Calculated properties

| compound | symmetry | case | theory | remark | result |
|---|---|---|---|---|---|
| BaCuGe3(100) surface | I4mm, tetragonal | 4.5 Å thick layer | r2SCAN+SOC | - | surface energy 0.66 J/m² |
| ScTiSn | P4/nmm, tetragonal | - | r2SCAN | - | plasma frequency 2.19 eV; rms Fermi velocity 2.47 ×10⁵ m/s; resistivity times mean free path 28.6 ×10⁻¹⁶ Ω m²; lowest plasma frequency 1.21 eV; highest plasma frequency 2.55 eV; resistivity times mean free path along best axis 21.9 ×10⁻¹⁶ Ω m² |
| Ti33.33O66.67 glass (at.%) | - | Br on the O site (Br_O) | HSE06 | this method missed its lab check; a learned potential made the glass | standard deviation over sites of the vertical level above valence band (charge 0 to +1) 0.13 eV |
| Ti2TeSe3 | C2/m, monoclinic | - | r2SCAN+rVV10 | - | energy of formation -1.19 eV per atom |
| Ti2Co3Ge | P63/mmc, hexagonal | - | r2SCAN | - | unscreened plasma energy of free electrons 2.92 eV; least unscreened plasma energy over polarisations 2.55 eV; lowest plasmon 20.32 eV; sunlight absorbed by an opaque piece 38 %; daylight through a 10 nm film 16 %; width of hyperbolic range 0.00 eV |
| EuPSe3 | P21/c, monoclinic | - | r2SCAN+rVV10 | without LO-TO splitting | top optical phonon 473 cm⁻¹ |
| BaP2 | Pc | - | r2SCAN+rVV10 | - | bulk modulus 38 GPa |
| NiAuF6 | P-1, triclinic | - | HSE06 | - | computed least direct gap 1.99 eV; computed band gap with spin-orbit coupling 1.79 eV |
| double perovskite Sr2MgUO6 | - | - | HSE06 | - | computed band gap 4.04 eV |
| Ba4GeP | P4/mmm, tetragonal | strained +5.4% in shear between [110] and [001] | r2SCAN+SOC | - | density of states within about 0.2 eV of the Fermi level 0.627 states/eV per atom; energy relative to the unstrained cell 2.694 meV/atom; shear stress 0.403 GPa |
| D019 WIr3 | P63/mmc | - | optB86b-vdW | - | density of states within about 0.4 eV of the Fermi level 0.583 states/eV per atom |
| TiPdPtTe3Se3 | R3, rhombohedral | - | r2SCAN+rVV10 | doubtful: the gap is so narrow that the bands may be inverted | mean electron mass 0.88 electron masses |
| LiVOF4 | P21/c, monoclinic | - | r2SCAN + spin-orbit coupling | - | valence spin splitting 0.00 meV; valence spin splitting coefficient α 0.00 eV Å; conduction spin splitting 0.00 meV; conduction spin splitting coefficient α 0.00 eV Å |
| C10H16O2 | P21 | - | HSE06 | - | computed least direct gap 6.18 eV; computed band gap with spin-orbit coupling 6.18 eV |
| Sr2Ru2Ge2C | C2/m | - | HSE06 | - | computed band gap 0.00 eV |
| CuZnBr4 | I-4, tetragonal | - | r2SCAN+rVV10 | - | site moments (Cu) 0.51 μB; site moments (Br) 0.08 μB |